First-principles data

compound & space group & method & total magnetic moment per atom [μB/atom] \\
\hline
CrSnO₄ & C2/m & r²SCAN+U & 0.33 \\
monoclinic K₂SnCl₆ & - & r²SCAN & 0.00 \\